Simulation summary

Formula & Space group & Method & Result \\
\hline
VCsOBr$_{3}$Cl & P1, triclinic & rVV10 & unit-cell volume 201.0 Å³; number of formula units Z 1 \\
AuSr$_{2}$P & Fm$\bar{3}$m, cubic & r2SCAN+D3(BJ) & cell volume (16 atoms) 415.5 Å³ \\
ZnPd$_{2}$Sc$_{3}$ & P4/mmm, tetragonal & r2SCAN meta-GGA & cell volume 108.1 Å³; number of atoms in the cell 6 \\
SiN & Pbca & r2SCAN meta-GGA & unit cell volume (16 atoms) 189.0 Å³; volume per atom 11.81 Å³ \\
TlGeCl$_{2}$F & P2$_{1}$/m, monoclinic & optB86b-vdW & unit cell volume 279.1 Å³; number of formula units Z 2 \\
Sn2Si3C4Ge & R3m & rev-vdW-DF2 & cell volume V (hexagonal axes, 30 atoms) 445.0 Å³ \\
Al$_{4}$CaNa & P6$_{3}$mc, hexagonal & r2SCAN meta-GGA & cell volume V (Z = 2) 250.6 Å³ \\
LiSc2MoC2 & P-6m2 & r2SCAN meta-GGA & cell volume V (Z = 1) 92.10 Å³ \\
AlCuNiZr & F$\bar{4}$3m, cubic & DFT (PBEsol) & volume of the conventional unit cell 228.1 Å³; number of formula units Z 4 \\
Sc$_{3}$YS$_{6}$ & Cm, monoclinic & rVV10 & volume of the unit cell 455.4 Å³; number of formula units Z 2; volume per atom 22.77 Å³ \\
Nb$_{2}$CsHO$_{5}$ & P4$_{1}$, tetragonal & r2SCAN meta-GGA & cell volume (Z = 8) 1139 Å³ \\
SnPbS$_{2}$ & C2/m, monoclinic & SOGGA11 & volume of the conventional unit cell 389.7 Å³; number of formula units Z 4 \\
CdLi$_{2}$SiS$_{2}$Se$_{2}$ & Fmm2, orthorhombic & r2SCAN meta-GGA & unit cell volume 707.9 Å³; number of atoms in the cell 32 \\
AlPtMo$_{3}$Nb$_{3}$ & R3, rhombohedral & DFT (PBEsol) & unit cell volume (hexagonal axes) 383.0 Å³; number of formula units Z 3 \\
Sn$_{2}$CuAu & P$\bar{3}$m1, trigonal & DFT (PBEsol) & unit-cell volume 244.9 Å³; number of formula units Z 3 \\
HfZrTi2S8 & P2/m & optB88-vdW & volume of the unit cell (12 atoms) 251.4 Å³; volume per atom 20.95 Å³ \\
TiNiCuAl & F-43m & rMS-RPBEl & unit cell volume (16 atoms) 209.0 Å³ \\
CoCuO$_{2}$ delafossite & - & r2SCAN meta-GGA & unit cell volume (hexagonal axes) 117.5 Å³; number of formula units Z 3; volume per atom 9.790 Å³ \\
MoAlIn$_{2}$O$_{6}$ & R3, rhombohedral & r2SCAN+U & volume of the conventional unit cell (hexagonal axes, 30 atoms) 340.2 Å³ \\
Hg$_{2}$LiNaI$_{6}$ & Cm, monoclinic & r2SCAN+D3(BJ) & cell volume 741.2 Å³; number of atoms in the cell 20; volume per atom 37.06 Å³ \\
PaCrLi$_{2}$Se$_{4}$ & P2/m, monoclinic & r2SCAN meta-GGA & conventional cell volume (8 atoms) 173.8 Å³; volume per atom 21.73 Å³ \\
SnIrFeMn & Pmmm, orthorhombic & MACE-MPA-0 (machine-learned potential) & conventional cell volume (Z = 1) 59.99 Å³ \\
GaAuTe$_{3}$ & P$\bar{1}$, triclinic & r2SCAN+rVV10 & volume of the conventional unit cell (10 atoms) 300.0 Å³; volume per atom 30.00 Å³ \\
ZnPd$_{6}$Nb & P4/mmm, tetragonal & DFT (PBEsol) & unit-cell volume (8 atoms) 116.8 Å³ \\